When Sr₄FeNbO₈ (space group Cmmm) is calculated with r2SCAN+U, the splitting between the top valence band and the next same-spin band is 0.48 eV.
When manganese tungstate (space group Cmcm) is calculated with r2SCAN+U, the splitting between the top valence band and the next same-spin band is 0.00 eV.
We ran DFT (r2SCAN) on CsCr₃Se₃ (space group P6₃/m) and found that its splitting between the top valence band and the next same-spin band is 0.05 eV.
When Tl₂InPuBr₈ (space group P2/m) is calculated with r2SCAN+rVV10, the splitting between the top valence band and the next same-spin band is 0.05 eV and the magnitude of the VBM offset between spin channels is 0.79 eV.
We ran r2SCAN+rVV10 on RbBiAuCl6 (space group C2) and found that its splitting between the top valence band and the next same-spin band is 0.80 eV.
When CaTi₂O₄ (space group Cmcm) is calculated with r2SCAN+U, the splitting between the top valence band and the next same-spin band is 0.00 eV.
When nickel cobaltite (space group Imma) is calculated with r2SCAN+U, the splitting between the top valence band and the next same-spin band is 0.01 eV.
When CdMnAl₄Se₈ (space group P4̄) is calculated with r2SCAN+rVV10, the splitting between the top valence band and the next same-spin band is 0.04 eV.
We ran DFT (r2SCAN) on SrCu(SO₄)₂ (space group P1̄) and found that its splitting between the top valence band and the next same-spin band is 0.43 eV.
We ran DFT (r2SCAN) on Cs₂PaUO₆ (space group Fm3̄m) and found that its splitting between the top valence band and the next same-spin band is 1.36 eV and its magnitude of the VBM offset between spin channels is 1.34 eV.
When MgCoAs₂O₇ (space group P2₁/c) is calculated with r2SCAN+U, the splitting between the top valence band and the next same-spin band is 0.00 eV.
When Ni₂FeTi₃(PO₄)₆ (space group R3) is calculated with r2SCAN+U, the splitting between the top valence band and the next same-spin band is 2.61 eV and the magnitude of the VBM offset between spin channels is 1.81 eV.
When Ag₃GeF₉ (space group C2/c) is calculated with DFT (r2SCAN), the splitting between the top valence band and the next same-spin band is 0.00 eV.
We ran DFT (r2SCAN) on BaFeAsF (space group P4/nmm) and found that its splitting between the top valence band and the next same-spin band is 0.39 eV.
We ran r2SCAN+U on LiMo₃O₈ (space group C2/m) and found that its splitting between the top valence band and the next same-spin band is 0.13 eV.
We ran DFT (r2SCAN) on LiPu(HF₂)₂F₂ (space group P2₁/c) and found that its splitting between the top valence band and the next same-spin band is 0.00 eV.